First-principles data

## CrCsF₆Sn [Cm]
r²SCAN+U results
site-projected magnetic moment of Cr: 2.34 Bohr magnetons

## AsGaO₃ [R3m]
r2SCAN results
energy above the convex hull: 86 meV atom⁻¹
cohesion energy: 4.44 eV per atom
theoretical density: 5.14 g cm⁻³

## (111)-oriented AlNbO₄ surface [P2/c], O-terminated, with O and O beneath, from the bulk band edges
HSE06 results
CBM depth below vacuum: 3.67 eV

## LiYbBi [P63mc]
HSE06 results
computed energy band gap: 0.26 eV

## GaInO₄Zn [P2/m], gallium-aluminum pair (Ga(Zn)–Al(Zn)), compositionally ordered alloy
r2SCAN results
energy of the lowest-lying structure found with net charge +2 and pair distance 4.61 Å, referenced to the closest pair: -0.07 eV
energy of the lowest-lying structure found with net charge +2 and pair distance 4.68 Å, referenced to the closest pair: 0.01 eV

## (110)-oriented AsNiS surface [P2₁3], S-terminated, with Ni₂AsS beneath
r2SCAN results
electron work function: 5.18 eV

## Al₃CoCu₂LiNbSc [Pm]
PBEsol results
V/N: 14.9 Å³/atom

## In₂Si₄Sr₃ [C2/m]
r2SCAN results
remark: metallic, and in good metals electrons carry most of the heat
Pugh's ductility index (B/G): 1.67
longitudinal wave speed cL: 4.53 km/s
transverse elastic wave velocity vt: 2.61 km/s
average sound velocity: 2.90 km/s
Debye temperature TD: 292 K
κ_min: 0.62 W/m·K

## Co₂FeGe₈Ni [Immm]
HSE06 results
bulk modulus: 120 GPa

## Zn5Al2S8 [I-4m2]
r²SCAN shifted to the HSE06 gap results
direct-transition absorption onset at α = 1 × 10⁴ cm⁻¹: 3.65 eV
computed absorption onset energy minus bandgap: 0.09 eV
direct-transition absorption onset at α = 10 × 10⁴ cm⁻¹: 4.72 eV
589 nm absorption coefficient due to k-conserving transitions: 0.00 per μm
ideal solar conversion efficiency of a 0.5 micron thick PV cell without phonon-assisted absorption: 0.7 %

## alpha-Cl₃Gd₂N
r2SCAN results
rms displacement of Cl along the a axis at 298 K: 0.145 angstrom
square root of the b-axis mean-square displacement of Cl at 298 K: 0.126 angstrom
u_rms,∥c(Cl, 298 K): 0.120 angstrom

## B₂RuW₂ [P4/mbm]
SevenNet-0 (machine-learned potential) results
bulk modulus: 343 GPa